First-principles data

At the PBEsol level, monoclinic Y3AgO6 (No. 10) shows a cell volume V of 131.1 Å³ and a number of formula units Z of 1. At the MACE-MPA-0 (machine-learned potential) level, tetragonal BaMn2Ge2 (No. 139) shows a cell volume V (Z = 2) of 211.6 Å³.